Simulation summary

We ran LDA on NbRhNi4 in F-43m and found that its density of states within about 0.4 eV of the Fermi level is 1.216 states/eV per atom.

When CrMoMn2Rh12 intermetallic in I4/mmm is calculated with r2SCAN, the density of states within about 0.4 eV of the Fermi level is 0.969 states/eV per atom, the spin polarisation near the Fermi level is 25.81 % and the largest spin moment on one atom is 3.824 μB.

When a Ga-for-Al substitution in Ni2CuAl intermetallic in I4/mmm (1/8 substitution) is calculated with HSE06, the density of states within about 0.4 eV of the Fermi level is 0.234 states/eV per atom.

When WMnFeGa intermetallic in F-43m is calculated with LDA, the density of states within about 0.4 eV of the Fermi level is 0.478 states/eV per atom.

When a neutral Au monovacancy (site 1 of 4) in Pd3Au8 intermetallic in C2/m (supercell size: 33 atoms) is calculated with HSEsol, the density of states within about 0.4 eV of the Fermi level is 0.231 states/eV per atom.

We ran optPBE-vdW on CaAuGa intermetallic in Pnma (under +1.8% shear between [001] and [100]) and found that its density of states within about 0.4 eV of the Fermi level is 0.503 states/eV per atom.

When Zr2WReS8 in Pmm2 (+3% shear strain between [100] and [001]) is calculated with rev-vdW-DF2, the density of states within about 0.4 eV of the Fermi level is 0.431 states/eV per atom, the energy relative to the unstrained cell is 2.303 meV/atom and the shear stress is 1.277 GPa.

We ran r2SCAN+D4 on a neutral Hg interstitial in YbHg in Pm-3m (32-atom cell) (remark: doubtful: the average over energy may be far from the value at the Fermi level itself, and can even change the other way) and found that its density of states within about 0.4 eV of the Fermi level is 4.743 states/eV per atom.

We ran r2SCAN+SOC on MoRu3Al2 intermetallic in P4/mmm and found that its density of states within about 0.4 eV of the Fermi level is 0.585 states/eV per atom.

When a Cd-for-Al substitution in Sc2Pd3Al intermetallic in P-3m1 (1/8 substitution) is calculated with r2SCAN, the density of states within about 0.4 eV of the Fermi level is 0.530 states/eV per atom.

When a Mo-for-Zr substitution (next to 6 Au and 4 Pt) in Zr2PtAu3 intermetallic in P4mm (1/8 substitution) is calculated with PBEsol, the density of states within about 0.4 eV of the Fermi level is 0.472 states/eV per atom, the spin polarisation near the Fermi level is 3.35 %, the net spin moment of the cell is 0.744 μB and the largest spin moment on one atom is 0.743 μB.

When the neutral N interstitial in LaNi6Ge4 (lanthanum nickel germanide) in P-6m2 (supercell size: 33 atoms) is calculated with HSE06, the density of states within about 0.4 eV of the Fermi level is 0.398 states/eV per atom.

We ran optB88-vdW on Hf4IrZn3 intermetallic in Pmmm and found that its density of states within about 0.4 eV of the Fermi level is 0.549 states/eV per atom.

When an As-for-Sn substitution in Ba2SnBiO6 (barium tin bismuth oxide) in Fm-3m (1/4 substitution) is calculated with HSE06, the density of states within about 0.4 eV of the Fermi level is 0.063 states/eV per atom.

When W2As3 (tungsten arsenide) in C2/m is calculated with HSE06, the density of states within about 0.4 eV of the Fermi level is 0.254 states/eV per atom.

We ran SOGGA on ZnWSe4 (zinc tungsten selenide) in C2/c and found that its density of states within about 0.4 eV of the Fermi level is 0.296 states/eV per atom.

We ran HSE06 on a neutral Ta monovacancy (next to 3 Al, 12 Cr and 1 Ta) in HfTa2Cr8Al intermetallic in P3m1 (supercell size: 36 atoms) and found that its density of states within about 0.4 eV of the Fermi level is 0.610 states/eV per atom.

When Ag substituting for Ru (site 1 of 3) in Ru3Rh2Co7 in P3m1 (11.1% Ag) is calculated with r2SCAN, the density of states within about 0.4 eV of the Fermi level is 0.915 states/eV per atom, the spin polarisation near the Fermi level is -34.65 %, the net spin moment of the cell is 43.49 μB and the largest spin moment on one atom is 2.029 μB.

When Pb2S3 (lead sulfide) in P2_1/c is calculated with SG4, the density of states within about 0.4 eV of the Fermi level is 0.262 states/eV per atom.

When a Sb-for-Te substitution in Ti3S5Te in P3m1 (1/4 substitution) is calculated with r2SCAN+D3(BJ), the density of states within about 0.4 eV of the Fermi level is 0.347 states/eV per atom.

When La8Pd2Se2S3O in C2/m (under an applied pressure of 1.5 GPa) is calculated with r2SCAN, the density of states within about 0.4 eV of the Fermi level is 0.586 states/eV per atom.

When Fe5Te8 (iron telluride) in C2/m (lattice fixed to that of V5Te8) is calculated with N12, the density of states within about 0.4 eV of the Fermi level is 0.956 states/eV per atom, the spin polarisation near the Fermi level is -30.56 % and the largest spin moment on one atom is 1.796 μB.

We ran rVV10 on a W-for-Mo substitution in MoAl5 intermetallic in P6_322 (1/6 substitution) and found that its density of states within about 0.4 eV of the Fermi level is 0.197 states/eV per atom.

We ran HSE06 on Hf substituting for Ti (next to 4 Co, 1 Ir and 9 Ti) in Ti4IrCo in P4/mmm (1 in 16) and found that its density of states within about 0.4 eV of the Fermi level is 0.495 states/eV per atom, its spin polarisation near the Fermi level is 4.44 %, its net spin moment of the cell is 2.558 μB and its largest spin moment on one atom is 1.633 μB.

We ran r2SCAN on FeIr4 intermetallic in C2/m ((001)-plane biaxial strain: -1%) and found that its density of states within about 0.4 eV of the Fermi level is 0.744 states/eV per atom and its largest spin moment on one atom is 3.047 μB.

We ran r2SCAN on Sc2SbSe in Pnma and found that its density of states within about 0.4 eV of the Fermi level is 0.491 states/eV per atom.

We ran r2SCAN on NbW3Ni4Ge4 (niobium tungsten nickel germanide) in Pm and found that its density of states within about 0.4 eV of the Fermi level is 0.432 states/eV per atom.

We ran r2SCAN on CoPd2 intermetallic in Cmcm (moments aligned in the same direction) and found that its density of states within about 0.4 eV of the Fermi level is 0.861 states/eV per atom, its spin polarisation near the Fermi level is -65.86 % and its largest spin moment on one atom is 2.239 μB.

We ran r2SCAN on CrAl in Pm-3m and found that its density of states within about 0.4 eV of the Fermi level is 0.447 states/eV per atom, its shear modulus (Hill average) is 68.49 GPa, its Young's modulus (Hill average) is 169.6 GPa, its largest spin moment on one atom is 3.592 μB and its Poisson's ratio (Hill average) is 0.238.

We ran HSE06 on a Sc-for-Y substitution in CaYPd5Si2 (calcium yttrium palladium silicide) in P4/mmm (1/4 substitution) and found that its density of states within about 0.4 eV of the Fermi level is 0.375 states/eV per atom.

When a neutral Ni vacancy (16-fold site) in TaNi5 in F-43m (24-atom cell) is calculated with HSE06, the density of states within about 0.4 eV of the Fermi level is 0.465 states/eV per atom.

When an Al-for-Sn substitution (site 1 of 2) in ZrSn3Se8 (zirconium tin selenide) in P2/m (1/9 substitution) is calculated with rVV10, the density of states within about 0.4 eV of the Fermi level is 0.386 states/eV per atom.